Calculated properties

| Crystal | Symmetry | Method | Result |
|---|---|---|---|
| Rh$_{2}$NiLa | #166 | r2SCAN meta-GGA | resistivity times mean free path along worst axis 20.9 ×10⁻¹⁶ Ω m² |
| MoTiAs | #189 | r2SCAN meta-GGA | resistivity times mean free path along worst axis 51.5 ×10⁻¹⁶ Ω m² |
| HfAu$_{2}$Te$_{3}$ | #11 | r2SCAN+rVV10 | resistivity times mean free path along worst axis 351 ×10⁻¹⁶ Ω m² |
| SnMo$_{5}$V$_{6}$ | #71 | r2SCAN meta-GGA | resistivity times mean free path along worst axis 16.8 ×10⁻¹⁶ Ω m² |
| CrWV$_{2}$ | #71 | r2SCAN meta-GGA | resistivity times mean free path along worst axis 7.26 ×10⁻¹⁶ Ω m² |
| ZnAg$_{4}$ | #12 | r2SCAN meta-GGA | resistivity times mean free path along worst axis 10.2 ×10⁻¹⁶ Ω m² |
| Ga$_{3}$AuSc$_{4}$ | #123 | r2SCAN meta-GGA | resistivity times mean free path along worst axis 42.0 ×10⁻¹⁶ Ω m² |
| Al$_{3}$Au$_{2}$PdZr$_{3}$ | #189 | r2SCAN meta-GGA | resistivity times mean free path along worst axis 40.6 ×10⁻¹⁶ Ω m² |
| BaRuGe | P4/nmm | r2SCAN+rVV10 | resistivity times mean free path along worst axis 79.2 ×10⁻¹⁶ Ω m² |
| GaRu$_{3}$Y$_{2}$ | #194 | r2SCAN meta-GGA | resistivity times mean free path along worst axis 22.5 ×10⁻¹⁶ Ω m²; spin polarisation of current -9 % |
| YCaSi$_{2}$ | #63 | r2SCAN meta-GGA | resistivity times mean free path along worst axis 252 ×10⁻¹⁶ Ω m² |
| LaPt3Al5 | Pnma | r2SCAN meta-GGA | resistivity times mean free path along worst axis 33.3 ×10⁻¹⁶ Ω m² |
| Cu$_{3}$Ni$_{2}$La$_{3}$ | #63 | r2SCAN meta-GGA | resistivity times mean free path along worst axis 32.7 ×10⁻¹⁶ Ω m² |
| CoRh4Pt | P4/mmm | r2SCAN meta-GGA | resistivity times mean free path along worst axis 7.80 ×10⁻¹⁶ Ω m²; spin polarisation of current -5 % |
| CaIr2Ga3 | Cmcm | r2SCAN meta-GGA | resistivity times mean free path along worst axis 22.1 ×10⁻¹⁶ Ω m² |
| Zn$_{6}$RuNiSr$_{2}$ | #166 | r2SCAN meta-GGA | resistivity times mean free path along worst axis 24.6 ×10⁻¹⁶ Ω m² |
| Ni12InSn3 | P4/mmm | r2SCAN meta-GGA | resistivity times mean free path along worst axis 38.0 ×10⁻¹⁶ Ω m²; spin polarisation of current 28 % |
| InTl$_{3}$Se$_{2}$ | #12 | r2SCAN+rVV10 | resistivity times mean free path along worst axis 97.6 ×10⁻¹⁶ Ω m² |
| V$_{2}$CaAs$_{2}$ | #139 | r2SCAN meta-GGA | resistivity times mean free path along worst axis 60.0 ×10⁻¹⁶ Ω m² |
| Ru$_{2}$MgSb$_{2}$ | #139 | r2SCAN meta-GGA | resistivity times mean free path along worst axis 22.7 ×10⁻¹⁶ Ω m² |
| Ca2Pt4CuSn3 | P-4m2 | r2SCAN meta-GGA | resistivity times mean free path along worst axis 26.3 ×10⁻¹⁶ Ω m² |
| RhMn$_{3}$S$_{6}$ | #148 | r2SCAN meta-GGA | resistivity times mean free path along worst axis 54.7 ×10⁻¹⁶ Ω m² |
| La8Bi5As | I-4 | r2SCAN+rVV10 | resistivity times mean free path along worst axis 58.9 ×10⁻¹⁶ Ω m²; spin polarisation of current -5 % |
| SnPtMg$_{2}$La | #107 | r2SCAN meta-GGA | resistivity times mean free path along worst axis 18.6 ×10⁻¹⁶ Ω m² |